- LuPdZnAl (F-43m): DFT-PBE unit cell volume (16 atoms) 280.3 Å³, volume per atom 17.52 Å³
- Sc5AsTe5 (C2/m): r²SCAN+rVV10 unit cell volume (22 atoms) 572.7 Å³, volume per atom 26.03 Å³